[r2SCAN+rVV10] Na2AgCeBr8 in P-1, no. 2: magnetic moment per atom = 0.00 μB/atom
[r²SCAN] ScZrGeTe in R3m, no. 160: K0 = 83 GPa
[r²SCAN] NaCuNiSnO4 in P2/m, no. 10: enthalpy of formation = -1.44 eV per atom
[HSE06+SOC] Ba2LaZn2TaO8 in P4/mmm: thermopower S (undoped, T = 600 K) = -308 μV K⁻¹, thermopower S (undoped, T = 900 K) = -197 μV K⁻¹
[r²SCAN] davanite (K2TiSi6O15): elastic modulus c24 = 12.1 GPa, elastic modulus c25 = 0.3 GPa, elastic modulus c26 = -21.0 GPa, elastic modulus c34 = -11.9 GPa, elastic modulus c35 = -2.0 GPa, elastic modulus c36 = -21.7 GPa
[r²SCAN] Hf(SO4)2 in Pnma: principal EFG component Vzz at the Hf site = -9.76 ×10²¹ V/m², ηQ(Hf) = 0.78, magnitude of the Hf quadrupole coupling constant = 795 MHz, highest zero-field quadrupole resonance frequency of the Hf nuclei = 159 MHz
[r²SCAN] FeB-type hafnium monosilicide, (001)-oriented surface: work function Φ = 3.74 eV
[r2SCAN+rVV10] Nb2PtSe2S4 in C2/m: r.m.s. amplitude of vibration of selenium parallel to the a axis at 298 K = 0.099 Å, b-axis RMS displacement of Se at 298 K = 0.081 Å, u_rms,∥c(Se, 298 K) = 0.094 Å, r.m.s. amplitude of vibration of sulfur parallel to the a axis at 298 K = 0.096 Å, b-axis RMS displacement of S at 298 K = 0.089 Å, u_rms,∥c(S, 298 K) = 0.090 Å
[r²SCAN] ZrNbB3 in Cmcm, no. 63: elastic modulus c44 = 220 GPa, elastic modulus c55 = 258 GPa, elastic modulus c66 = 241 GPa
[GGA-PBEsol] MgBi2O4 in C2/m: volume per atom = 14.1 Å³ per atom
[r²SCAN] ZrV5Mo6 in Immm, no. 71: real part of the relative permittivity at 633 nm = -2.2, imaginary dielectric function ε2(633 nm) = 29
[r²SCAN] Zr2RhZn in P4/mmm, no. 123: ⟨V_Bader⟩(Zr) = 14.9 Å³, ⟨V_Bader⟩(Rh) = 23.8 Å³, ⟨V_Bader⟩(Zn) = 18.5 Å³
[HSE] cubic TiS2 in Fd-3m: calculated electronic band gap = 0.25 eV; vs experiment: TiS2 (C6 (CdI2 type), P-3m1): optical gap 0.7 eV (298 K, near-stoichiometric, slightly Ti-rich)
[r²SCAN] SrCdBiH in P4/nmm, no. 129: hole eff. mass (ab plane) = 0.44 m0, c-axis hole effective mass = 2.2 m0
[r²SCAN] Ra2PbO4 in I4/mmm, no. 139: u_rms,∥c(Ra, 298 K) = 0.077 Å, rms displacement of Ra perpendicular to c at 298 K = 0.097 Å, u_rms,∥c(Pb, 298 K) = 0.070 Å, rms displacement of Pb perpendicular to c at 298 K = 0.062 Å, u_rms,∥c(O, 298 K) = 0.114 Å, rms displacement of O perpendicular to c at 298 K = 0.120 Å
[r2SCAN+rVV10] cubic Ge(110) on a cubic spinel ZnAl2S4(110) substrate: separation work = 0.88 J m⁻², minimum interfacial distance = 2.29 Å, interface dipole potential step ΔV = -0.53 eV
[r2SCAN and r2SCAN+rVV10] ordered Hg0.25Cd0.75Se in P-43m, no. 215: static εr = 13.1
[r2SCAN+rVV10] ZnCr2O4 in Fd-3m: Cr spin magnetic moment ms = 2.39 μ_B
[r²SCAN] Ba2AgAu6Bi in C2/m, no. 12: CIE L* = 82, a* = 0.00, CIELAB b* = 5, C* = 5
[PET-OMat-S (machine-learned potential)] ordered Sr0.5Ca1.5Pb3Ga in R3m, no. 160, lattice parameters set to SrCa3Mg6Ga2 values: lowest q = 0 optical phonon frequency ν_opt (minus sign if imaginary) = -52.13 cm^-1
[r²SCAN] ordered Sr0.75Ca0.25B2O4 in P2, no. 3, (001)-oriented surface: surface energy γ = 0.39 J m⁻²
[PET-OMat-S (machine-learned potential)] LaSc5SiSe3S2 in Cm: enthalpy of formation = -1.59 eV per atom
[WC] Zr6CI12 in R-3, no. 148, neutral H at an interstitial site, simulation box of 38 atoms (remark: doubtful: the moment doesn't fit the electron count, so bands are partly filled on this k-mesh): net μ_spin per cell = 0.880 μ_B, maximum site-projected spin moment = 0.127 μ_B
[r²SCAN] Cu2ZnSiSe3S in Cm, no. 8 (remark: signs depend on the cell's orientation): ionic Pockels tensor component r42^ion = -0.33 pm/V, ionic Pockels tensor component r23^ion = -0.03 pm/V, ionic Pockels tensor component r51^ion = 0.44 pm/V, ionic Pockels tensor component r13^ion = 0.16 pm/V, ionic Pockels tensor component r33^ion = 0.02 pm/V, ionic Pockels tensor component r11^ion = 0.07 pm/V
[r²SCAN] Pd5Pt4Al4 in I4/m: spectral extent of optical hyperbolicity = 0.00 eV, average interband ε₂ between 800 and 2500 nm = 36
[r2SCAN+rVV10 shifted to the HSE06 gap] RaPoI in Immm, no. 71: calculated onset energy in excess of the band gap Eg = 1.83 eV, direct optical absorption onset E_onset at 10 μm⁻¹ = 2.81 eV, absorption coefficient at 589 nm from direct transitions = 0.068 per μm, ideal solar conversion efficiency of a 0.5 micron thick PV cell without phonon-assisted absorption = 4.3 %
[r²SCAN] BiAl(BO3)2 in C2, no. 5: refractive index nb (E ∥ b) = 1.669, refractive index for light polarized at θ = 31° from z and φ = 0° from x = 1.683, refractive index for light polarized at θ = 59° from z and φ = 180° from x = 1.816
[r²SCAN] PdAu5Ga4 in C2/m, no. 12: volume per atom = 18.1 Å³ per atom
[r2SCAN+rVV10] CaCm2Te4 in P2/m, no. 10: electron effective mass along the b axis = 0.31 m0, effective mass of electrons in the [101] direction = 0.32 m0, effective mass of electrons in the [10−1] direction = 2.5 m0
[r2SCAN+rVV10] NiGaF7 in P-1: largest atom-resolved magnetic moment = 0.58 μ_B, magnetic polarization J = 0.00 T
[r²SCAN] Ac2H2TeSe in P-3m1, no. 164: principal EFG component Vzz at the Ac site = 16.6 ×10²¹ V/m², ηQ(Ac) = 0.00, principal EFG component Vzz at the H site = -0.30 ×10²¹ V/m², ηQ(H) = 0.00, magnitude of the H quadrupole coupling constant = 0.021 MHz, highest zero-field quadrupole resonance frequency of the H nuclei = 0.016 MHz
[HSE] ZrV4S8 in P63/mmc, no. 194: calculated electronic band gap = 1.07 eV